When BaUOsO7 [Cmcm] is calculated with r2SCAN+rVV10, the G is 48 GPa and the E-modulus is 117 GPa.
We ran HSE on BiSbS$_{3}$ [P2$_{1}$/m, monoclinic] and found that its calculated electronic band gap is 1.8 eV.
We ran GLLB-SC on ZB GaAs (uniaxial ε_[001] = +3%, ε$_{⊥}$ = 0) and found that its electron effective mass m* is 0.03 m_e. Measurements on unstrained GaAs (F-43m) find an electron mass of 0.067 m_e (bulk).
We ran GGA-PBEsol on ordered Sc$_{0.5}$Ga$_{0.5}$N [R-3m, rhombohedral] and found that its elastic stiffness constant C$_{13}$ is 103.8 GPa, its elastic stiffness constant C$_{33}$ is 427.9 GPa, its elastic stiffness constant C$_{44}$ is 83.40 GPa, its Poisson's ratio (Hill) is 0.295, its longitudinal wave velocity of the polycrystalline aggregate is 7.887 km/s and its transverse wave speed c$_{T}$ in a polycrystalline solid is 4.251 km/s.
We ran r²SCAN on Ti$_{2}$Mo [P6/mmm, hexagonal] and found that its magnetic moment is 0.0 μ_B/atom.
When LiCuNiF$_{6}$ [R3, rhombohedral] is calculated with r2SCAN+U, the maximum on-site magnetic moment is 1.65 Bohr magnetons, the net magnetization is 0.00 T and the energy advantage of parallel spin alignment over the best alternative arrangement is -115 meV per magnetic atom.
We ran GGA-PBEsol on Ti$_{3}$Al [P6$_{3}$/mmc, hexagonal] and found that its unit-cell edge length a is 5.681 Å, its c-axis lattice parameter is 4.605 Å, its volumetric mass density is 4.401 g/cc, its mean NN distance is 2.790 Å, its min. Ti–1NN distance is 2.784 Å and its longest Ti bond length in the first coordination shell is 2.898 Å. Measurements on Ti3Al (P63/mmc) find a = 5.77, c = 4.62 Å (DO19) and a density of 4.2 g/cm³.
We ran isotropic Eliashberg theory in PBEsol on YZr$_{2}$ [P6/mmm, hexagonal] and found that its superconducting critical temperature T$_{c}$ from the isotropic Eliashberg equations is 3.3 K.